BaPt<sub>2</sub>Al<sub>5</sub> (No. 71) | r2SCAN meta-GGA | electron phonon coupling lambda: 0.63 | three lowest branches share of lambda: 48 % | superconducting temperature: 2.0 K | superconducting temperature anisotropic: 2.6 K | superconducting temperature by McMillan's formula: 2.3 K | superconducting temperature by Allen and Dynes formula: 2.4 K
HfTi2MnCo8 (R3m), (11-26) surface | r2SCAN meta-GGA | surface energy: 2.5 J/m²
BaI2 (P31m), Se substituting for I (4-fold site), 1 in 18 | DFT (PBEsol) | net spin moment of the cell: 1 μB | largest spin moment on one atom: 0.264 μB
Er<sub>2</sub>HfS<sub>5</sub> (No. 12) | r2SCAN meta-GGA | volume: 25 Å³ per atom
zinc occupying the germanium site at the interface of GaAs grown on (001)-oriented germanium, 1.55×10¹⁴ per cm² | HSE06 hybrid DFT | energy relative to the main interface site (in place of Ge, in the interior of Ge): 0.71 eV | energy relative to the main interface site (in place of Ge, in the first atomic layer of Ge): 0.00 eV
MnSnF<sub>6</sub> (No. 149) | r2SCAN+U | hole mass (in the ab plane): 44 m_e | hole mass (along c): 14 m_e
Sb<sub>2</sub>CrO<sub>2</sub>Te<sub>3</sub> (No. 139), on the lattice of Sb2CrO2Se3 | r2SCAN meta-GGA | mean distance to the nearest neighbour: 2.378 Å | mean distance from the Te site to its first shell of neighbours: 2.586 Å
Mn<sub>2</sub>FeGe (No. 123) | r2SCAN meta-GGA | electrons per atom (filled shells, Ge 4p): 3.4 | band centre from the Fermi level (filled shells, Ge 4p): -4.19 eV
Sc<sub>8</sub>CN<sub>3</sub>S<sub>3</sub> (No. 166) | r2SCAN meta-GGA | absorption of a small sphere in water (400 to 700 nm): 16 μm²/μm³ | absorption of a small sphere in water (700 to 1350 nm): 16 μm²/μm³
Ag2SnS2Te (Cmc21) | r2SCAN meta-GGA | volume: 27 Å³ per atom
La4As2O3S6 (Iba2), (100) surface, ending in AsS over S, S and La, from the bulk band edges | r2SCAN meta-GGA | surface electron affinity: 4.5 eV
Sr2Zn2Si3 (Cmcm) | r2SCAN meta-GGA | nearest neighbours (Si–Si): 2.36 Å | nearest neighbours (Zn–Si): 2.51 Å | nearest neighbours (Sr–Zn): 3.18 Å | nearest neighbours (Sr–Si): 3.20 Å
CaCdPH (No. 166) | rev-vdW-DF2 | volume: 19 Å³ per atom
K<sub>2</sub>TcCl<sub>6</sub> (potassium hexachlorotechnetate) (No. 225) | HSE06 hybrid DFT | electronic permittivity: 3.19 | refractive index: 1.79 | birefringence: 0.000 | reflectance below the gap: 0.080 | electronic polarisability: 23.1 Å³ per formula unit
Cu<sub>4</sub>SiP<sub>8</sub> (No. 88) | DFT (PBEsol) | magnetic moment: 0.0 μB per atom
CaTi4(PO4)6 (R-3), (0001) surface, ending in Ti over 3 O, from the bulk band edges | r2SCAN meta-GGA | surface electron affinity: 5.6 eV